Crystal  Space group  Case  Method  Surface ionization potential [eV]
Sn$_{2}$MnLa$_{6}$S$_{14}$(10-10) surface  P3  S termination above S, La, SnS, S, La and S, from the bulk band edges  HSE06 hybrid DFT  6.03
RuFrF$_{6}$(11-20) surface  R-3m  4.1 Å film  r2SCAN meta-GGA  8.02
GaB$_{3}$N$_{3}$P(11-20) surface  P3m1  4.3 Å film  GGA-PBEsol  5.09
ZnNbO3F  C2/m  (001) surface, ending in O over O and ZnNbF, from the bulk band edges  HSE06 hybrid DFT  7.97